Calculated properties

According to GW (G0W0 from HSE06), ordered Sc$_{0.2}$Ga$_{0.4}$Al$_{0.4}$N (R3m) (biaxially strained by -0.5% in the (0001) plane) has a calculated energy gap of 4.15 eV.
According to DFT (r2SCAN), the Mg-Rh-Pt-Sn compound MgRhPtSn (I-4m2) has a principal component of the electric field gradient at the tin site of -2.73 ×10²¹ V/m² and a Sn-site field-gradient asymmetry parameter of 0.00.
At the hybrid DFT (HSE06) level, Li1 Nb1 S1 Se1 (P-3m1) shows a calculated lowest direct bandgap of 1.80 eV and a calculated band gap including spin-orbit coupling of 1.02 eV.
At the r²SCAN+rVV10 level, thallium silver uranium sulfide (TlAgUS$_{3}$) (Cmcm) shows a principal component of the electric field gradient at the thallium site of -4.90 ×10²¹ V/m², a Tl-site field-gradient asymmetry parameter of 0.45, a principal component of the electric field gradient at the silver site of -7.34 ×10²¹ V/m² and an Ag-site field-gradient asymmetry parameter of 0.01.
According to r²SCAN shifted to the HSE06 gap + spin-orbit coupling, F6 Fr2 Ge1 (P-3m1) has a long-wavelength limit of the optical refractive index n$_{∞}$ of 1.52, an ion-clamped dielectric constant of 2.31, a n(589 nm) of 1.53, a long-wavelength Δn of 0.007, an optical anisotropy Δn (589 nm) of 0.007 and an Abbe number of 87.
At the hybrid DFT (HSE06) level, RuIn3 (P42/mnm) (+2.4% shear strain between [001] and [110]) shows a calculated lowest direct band-gap energy E$_{dir}$ of 1.082 eV.
At the PBEsol + spin-orbit coupling level, the La-Au-Al compound LaAuAl$_{3}$ (I4mm) shows an ω$_{p}$ of 4.0 eV, a Fermi-surface rms of the electron group velocity of 0.71 ×10⁶ m/s, an Allen–Dynes logarithmically averaged phonon energy of 15 meV, a coupling-weighted RMS phonon energy of 22 meV, a λ⟨ω²⟩ of 99 meV² and a phonon energy at which the cumulative electron-phonon coupling λ(ω) reaches half its total of 13 meV.
At the DFT (r2SCAN) level, ordered Sr$_{0.5}$Ca$_{0.5}$SnO$_{3}$ (R-3) shows a net magnetization of 0.00 μB/atom.
At the SevenNet-0 (machine-learned potential) level, ZrSi2C3 (Imm2) (on the lattice of TiSi2C3) shows a lowest zone-center optical phonon frequency (negative if imaginary) of 146.3 1/cm.
According to r²SCAN+rVV10, Cs4Ca3Cl10 (I4/mmm) has a calculated energy gap of 5.89 eV.
According to r²SCAN+U, Cs2KNiF6 (I4/mmm) (remark: without LO-TO splitting) has a maximum zone-center phonon frequency (no LO-TO splitting) of 605 1/cm.
According to DFT (r2SCAN), the Mg-Co-Zn compound MgCo$_{4}$Zn$_{8}$ (I4/mmm) has a resistivity × MFP, worst axis of 23.1 ×10⁻¹⁶ Ω m² and a current spin polarisation P of 67 %.
At the r²SCAN+rVV10 with HSE06 band edges level, C on O's site in Pd(NO3)2 (P21/c) (site 4e at 0.33 0.19 0.96) shows a photoluminescence linewidth at 300 K for recombination of a valence-band hole with the defect in charge state -1 of 0.44 eV.
At the DFT (r2SCAN) level, the Nb-Ir compound Nb$_{5}$Ir$_{7}$ (Pmm2) shows a DOS at E$_{F}$ of 0.88 per eV per atom.
According to DFT (r2SCAN), the Zr-Au-Al compound Zr$_{3}$AuAl$_{3}$ (Cmcm) has an elastic stiffness C11 of 146 GPa, an elastic stiffness C12 of 95.0 GPa, an elastic stiffness C13 of 117 GPa, an elastic stiffness C22 of 232 GPa, an elastic stiffness C23 of 39.6 GPa and an elastic stiffness C33 of 209 GPa.
According to DFT (r2SCAN), the Ti-Cr-Au compound Ti$_{2}$CrAu (P4/mmm) has a magnetic Curie temperature of 461 K, a magnetic transition temperature (MFA) of 709 K and a Curie-Weiss temperature θ$_{CW}$ of 709 K.
According to r²SCAN with HSE06 band edges, CrRh/ZrO$_{2}$ (remark: a learned potential made the glass; doubtful) has a p-type Schottky barrier height of 3.61 eV.
At the r²SCAN+rVV10 level, rubidium plutonium telluride (Rb$_{2}$PuTe$_{3}$) (C2/m) shows a Bader volume averaged over Rb sites of 30.1 Å3, a Bader volume averaged over Pu sites of 22.9 Å3 and a Bader volume averaged over Te sites of 52.6 Å3.
According to r²SCAN+rVV10, a WSSe/TeO$_{2}$ heterobilayer has a binding energy between the layers of 16.46 meV/Å², an interlayer distance of 3.191 Å and an interfacial dipole step ΔV of 0.04 eV.
According to HSE06+D3, cesium mercury manganese chloride (Cs$_{3}$Hg$_{2}$MnCl$_{9}$) (R-3m) has a heat of formation of -1.62 eV per atom.
At the r²SCAN+rVV10 level, lanthanum copper telluride (La$_{3}$Cu$_{2}$Te$_{7}$) (Ama2) shows an average net Bader charge per La atom of 1.69 e, an average net Bader charge per Cu atom of 0.20 e and an average net Bader charge per Te atom of -0.78 e.
At the r²SCAN+rVV10 level, Ca3 Cl3 Ge1 (Pm-3m) shows a bulk modulus of 38 GPa.
According to DFT-PBEsol, barium niobium oxide (BaNb$_{7}$O$_{9}$) (P4/mmm) has a resistivity of a square wire of width 8 nm at 300 K of 44.2 μΩ cm.
At the r²SCAN+rVV10 level, C$_{20}$H$_{36}$N$_{4}$O$_{10}$ (P-1) shows an elastic stiffness C24 of 1.4 GPa, an elastic stiffness C25 of -4.7 GPa, an elastic stiffness C26 of -9.2 GPa, an elastic stiffness C34 of -3.4 GPa, an elastic stiffness C35 of -21.8 GPa and an elastic stiffness C36 of -7.0 GPa.